First-principles data

| formula | symmetry | theory | result | measured |
|---|---|---|---|---|
| K2Li2CeSe4 | C2/m | r²SCAN+rVV10 | shear modulus 17.5 GPa; Young's modulus 44.2 GPa; Poisson ratio 0.27; density 3.89 g/cm³; hydrostatic bulk modulus 31.1 GPa; universal anisotropy index 0.62 | - |
| Ni$_4$TiGe$_3$O$_{12}$ | R$\bar{3}$ | r²SCAN | shear modulus 98 GPa; Young's modulus 256 GPa | - |
| Y2ZrPt9 | P4/mmm | r²SCAN | shear modulus 85.5 GPa; Young's modulus 225 GPa; Poisson ratio 0.31; density 16.6 g/cm³; hydrostatic bulk modulus 201 GPa; universal anisotropy index 0.31 | - |
| Sr$_3$Ga$_{10}$TiO$_{20}$ | C2/m | r²SCAN | shear modulus 50.4 GPa; Young's modulus 131 GPa; Poisson ratio 0.30; density 5.04 g/cm³; hydrostatic bulk modulus 107 GPa; universal anisotropy index 0.51 | - |
| C$_4$H$_{12}$CoO$_9$ | Cc | r²SCAN+U+rVV10 | shear modulus 13.5 GPa; Young's modulus 34.4 GPa; Poisson ratio 0.27; density 2.02 g/cm³; hydrostatic bulk modulus 24.6 GPa; universal anisotropy index 0.88 | - |
| hexagonal Laves phase TaCr$_2$ | - | r²SCAN | shear modulus 87.7 GPa; Young's modulus 237 GPa; Poisson ratio 0.35; density 11.5 g/cm³; hydrostatic bulk modulus 260 GPa; universal anisotropy index 0.12 | density 11.2 g/cm³ (C14) |
| Sn$_4$TeS$_3$ | Pm | r²SCAN+rVV10 | shear modulus 20.4 GPa; Young's modulus 50.1 GPa; Poisson ratio 0.23; density 5.42 g/cm³; hydrostatic bulk modulus 29.3 GPa; universal anisotropy index 1.3 | - |
| C24H28N2O6 | P-1 | r²SCAN+rVV10 | shear modulus 5.5 GPa; Young's modulus 14.5 GPa; Poisson ratio 0.32; density 1.41 g/cm³; hydrostatic bulk modulus 12.0 GPa; universal anisotropy index 3.6 | - |